compound & symmetry & method & calculated band gap, with any spin-orbit shift, less the depth of the self-trapped hole's level [eV] \\
\hline
Mg3Zn5Mo8O31(O2) & Pm & derived from HSE06, and from the study of self-trapping (r2SCAN, with the carrier's self-interaction removed), with any spin-orbit correction & 2.32 \\
cubic Sc2O3 & Ia-3 & derived from HSE06, and from the study of self-trapping (r2SCAN, with the carrier's self-interaction removed), with any spin-orbit correction & 4.15 \\